formula, space group, system, method, remark, DFT-r2SCAN reaction barrier for CH4 dissociation starting from the free molecule and clean surface [eV], kinetic barrier to dissociation of surface-bound CH4 with the r2SCAN meta-GGA [eV], transition-state energy ETS for dissociative adsorption of CH4 (r²SCAN) [eV], r2SCAN dissociative adsorption energy of CH4 (adjacent fragments) [eV]
Hf2Nb3Si4, Pnma, (101) surface, r²SCAN, "on (101), next to Hf and Nb", 0.26, 0.55, 0.26, -0.50